DFT results

When hexagonal HfZrBiP in P-6m2, No. 187 is calculated with DFT-r2SCAN, the enthalpy of formation is -1.02 eV/atom. When alpha-diplatinum silicide is calculated with DFT-r2SCAN, the enthalpy of formation is -0.77 eV/atom. Experiment gives it a formation enthalpy of -213.4 kJ/mol, or -0.73719 eV/atom.